{"formula": "Ta3W4", "sg": "I4/mmm", "xc": "r2SCAN", "mean net atomic charge of Ta from Bader analysis [e]": 0.49, "mean net atomic charge of W from Bader analysis [e]": -0.37}
{"formula": "Ba2Ca(BO3)2", "sg": "C2/m", "xc": "r2SCAN", "root mean square displacement (RMSD) of B along the crystallographic a axis at 298 K [Å]": 0.077, "root-mean-square displacement of boron atoms along b at 298 K [Å]": 0.079, "B c-axis RMS displacement at 298 K [Å]": 0.087, "root mean square displacement (RMSD) of O along the crystallographic a axis at 298 K [Å]": 0.088, "root-mean-square displacement of oxygen atoms along b at 298 K [Å]": 0.089, "O c-axis RMS displacement at 298 K [Å]": 0.123}